Calculated properties

PET-MAD-S 1.6 (machine-learned potential) gives Cu₂CdPbS₄ (space group I-42m) (at the lattice parameters of Cu₂CdGeS₄) (remark: without LO-TO splitting) a highest-frequency Γ mode without LO–TO splitting of 357 cm⁻¹.
MACE-MPA-0 (machine-learned potential) gives Ba3Ca3Bi2SbH3 (space group R32) (at 2 GPa) (remark: without LO-TO splitting) a highest-frequency Γ mode without LO–TO splitting of 761 cm⁻¹.
r²SCAN+rVV10 gives GdFe(CN)₆·4H₂O (space group Cmcm) (remark: without LO-TO splitting) a highest-frequency Γ mode without LO–TO splitting of 3750 cm⁻¹.
DFT-HSE06 gives hcp Ru (space group P6₃/mmc) (-3% [11-20] uniaxial strain) (remark: without LO-TO splitting) a highest-frequency Γ mode without LO–TO splitting of 262 cm⁻¹.
r²SCANh gives Ba₃WO₆ (space group Fm-3m) (remark: without LO-TO splitting) a highest-frequency Γ mode without LO–TO splitting of 865 cm⁻¹.
r²SCAN+D3(BJ) gives Hf3Se2 (space group I4/mmm) (+1.5% uniaxial strain along [110], other dimensions held) (remark: without LO-TO splitting) a highest-frequency Γ mode without LO–TO splitting of 201 cm⁻¹.
DFT-r2SCAN gives MgMoN₂ (space group P6₃/mmc) (remark: without LO-TO splitting) a highest-frequency Γ mode without LO–TO splitting of 794 cm⁻¹.
rVV10 gives ordered HgTeSe₁.₅S₀.₅ (space group Cm) (+0.75% equibiaxial strain in (001)) (remark: without LO-TO splitting) a highest-frequency Γ mode without LO–TO splitting of 270 cm⁻¹.
PET-OMat-S (machine-learned potential) predicts that Ga7N2P2As3 (space group R3m) (+1.5% biaxial strain in the (0001) plane) (remark: without LO-TO splitting) has a highest-frequency Γ mode without LO–TO splitting of 559 cm⁻¹.
DFT-r2SCAN predicts that LaMgSi2 (space group I41/amd) (remark: without LO-TO splitting) has a highest-frequency Γ mode without LO–TO splitting of 449 cm⁻¹.
DFT-PBEsol predicts that Ti2SnC (space group R3m) (on the lattice of Ti2GaC) (remark: without LO-TO splitting) has a highest-frequency Γ mode without LO–TO splitting of 689 cm⁻¹.
DFT-r2SCAN predicts that double perovskite Ba₂ErSbO₆ (remark: without LO-TO splitting) has a highest-frequency Γ mode without LO–TO splitting of 764 cm⁻¹.